DFT results

Compound  Symmetry  Method  Closest Y–Au contact distance [angstrom]
Y7Au3  P63mc  r2SCAN  2.92